Computed values

1. Na2PdCl4 in P4/ncc: DFT (r2SCAN) Vzz at the Na nucleus -0.44 ×10²¹ V/m², EFG asymmetry parameter η at the Na site 0.77, absolute value of the nuclear quadrupole coupling constant of sodium 1.10 MHz, highest-frequency Na NQR line 0.602 MHz, Vzz at the Cl nucleus 17.1 ×10²¹ V/m², EFG asymmetry parameter η at the Cl site 0.11
2. La4CoZn in P-1: DFT (r2SCAN) nearest-neighbour La–Co distance 2.71 Å, nearest-neighbour La–Zn distance 3.09 Å
3. monoclinic Y₂Ir₂Al₃ in C2/m, No. 12: DFT (r2SCAN) ħω_p 3.90 eV, rms Fermi velocity ⟨v_F²⟩^(1/2) 4.93 ×10⁵ m/s, resistivity–mean free path product (ρλ) 17.6 ×10⁻¹⁶ Ω m², lowest plasma frequency ωp 3.19 eV, max. plasma freq. 4.71 eV, ρ × λ (best axis) 13.7 ×10⁻¹⁶ Ω m²
4. monoclinic Cu₄AlGa₂BS₈ in C2, No. 5, biaxial ε∥ = -1.5%, (001) plane: WC calculated direct gap Eg,dir 1.433 eV
5. rhombohedral ordered Mg₀.₇₅Cd₀.₂₅Br₂ in R3̄m, No. 166: r²SCAN+rVV10 formation energy from the elements -1.5 eV/atom
6. Rb7Au3O2 in I4/mmm: r²SCAN shifted to the HSE06 gap long-wavelength index of refraction 2.00, electronic part of the relative permittivity (εel) 4.01, RI at 589 nm 2.06, birefringence Δn at long wavelengths 0.081, birefringence at 589 nm 0.322, direct absorption edge (α = 1 μm⁻¹) 1.27 eV
7. trigonal GeZr₄S₃Se₇ in P3m1, No. 156: SevenNet-l3i5+D3(BJ) (machine-learned potential) single-crystal elastic constant C44 7.57 GPa, Poisson's ratio (Voigt–Reuss–Hill average) 0.287
8. monoclinic Y₄CoSe₃ in P2/c, No. 13: r²SCAN shifted to the HSE06 gap long-wavelength index of refraction 4.02, electronic part of the relative permittivity (εel) 16.1, RI at 589 nm 3.08, birefringence Δn at long wavelengths 0.339, birefringence at 589 nm 0.833, direct absorption edge (α = 1 μm⁻¹) 0.64 eV
9. monoclinic CaBeB₂O₅ in P2₁/c, No. 14, holes: HSE06 with spin–orbit coupling (remark: The holes are so heavy that they may hop rather than move in bands, which the calculation assumes) maximum power factor divided by relaxation time at 300 K 8.5 ×10¹⁰ W/(m K² s), maximum power factor divided by relaxation time at 600 K 13 ×10¹⁰ W/(m K² s), maximum power factor divided by relaxation time at 900 K 14 ×10¹⁰ W/(m K² s)
10. monoclinic AcFeHfO₅ in C2/c, No. 15: r²SCAN+U formation energy from the elements -3.2 eV/atom
11. Rb3BrI2 in P-3m1, on the lattice of K3BrI2: DFT-PBEsol total (electronic + ionic) dielectric constant 5
12. trigonal BaVTeO₆ in P3̄1c, No. 163: DFT (r2SCAN) energy separation to the next valence band of the same spin 0.00 eV
13. tetragonal YMnPt₆ in P4/mmm, No. 123: DFT (r2SCAN) electronic density of states at the Fermi level N(EF) 0.83 per eV per atom
14. orthorhombic FeCo₃ in Immm, No. 71: DFT (r2SCAN) Vzz at the Fe nucleus -1.06 ×10²¹ V/m², EFG asymmetry parameter η at the Fe site 0.57
15. SrMgAu2Sn in I-4m2: DFT (r2SCAN) distance between nearest gold atoms 2.75 Å, nearest-neighbour Au–Sn distance 2.78 Å, nearest-neighbour Mg–Au distance 2.78 Å, nearest-neighbour Sr–Au distance 3.45 Å
16. tetragonal Mg₄PdIn in I4/mcm, No. 140: DFT (r2SCAN) interband contribution to ε2 at 0.5 eV 62, interband contribution to ε2 at 0.75 eV 44, interband contribution to ε2 at 1 eV 55, interband contribution to ε2 at 1.25 eV 38, interband contribution to ε2 at 1.5 eV 35, interband contribution to ε2 at 2 eV 11
17. orthorhombic Hf in Imm2, No. 44: DFT (r2SCAN) ρ 12.79 g/cc, energy relative to the most stable decomposition products 117 meV/atom, cohesive energy (E_coh) 6.24 eV/atom, density of states at the Fermi energy 0.73 per eV per atom; vs experimental value: Hf (P63/mmc): cohesive energy 148.5 kcal/mol, or 6.44 eV per atom (298 K); Hf (α, P63/mmc): density 13.3 g/cm³
18. tetragonal CaScPt₂Zn in I4̄m2, No. 119: DFT (r2SCAN) abs. cross section per particle volume (small sphere in water, 400–700 nm) 19 μm²/μm³, abs. cross section per particle volume (small sphere in water, 700–1350 nm) 8.5 μm²/μm³
19. orthorhombic Y₂ScCu in Pnma, No. 62: DFT (r2SCAN) abs. cross section per particle volume (small sphere in water, 400–700 nm) 21 μm²/μm³, abs. cross section per particle volume (small sphere in water, 700–1350 nm) 5.0 μm²/μm³
20. monoclinic Ca₂Ni₂Ga₃(100) in C2/m, No. 12, 4.5 Å thick film: DFT (r2SCAN) E_vac − EF 2.6 eV
21. monoclinic AgB₄O₆F in C2, No. 5: r²SCAN shifted to the HSE06 gap 589 nm index of refraction with vibration direction nearly normal to (001) 1.51, refractive index at 589 nm for light polarized along b 1.60, refractive index at 589 nm in a direction 5° from the a axis 1.61
22. calcite-type FeBO3 in R-3c: revPBE calculated band gap 0.9 eV
23. ScZrTi2P2 in I4mm: DFT (r2SCAN) Sc 3d projected DOS at the Fermi level (states/eV per Sc atom) 0.44, Zr 4d projected DOS at the Fermi level (states/eV per Zr atom) 0.70, Ti 3d projected DOS at the Fermi level (states/eV per Ti atom) 0.96, P 3p projected DOS at the Fermi level (states/eV per P atom) 0.055
24. monoclinic Sr₈PdCu₂ in C2/m, No. 12: r²SCAN+rVV10 cohesive energy (E_coh) 2.63 eV/atom, ρ 3.30 g/cc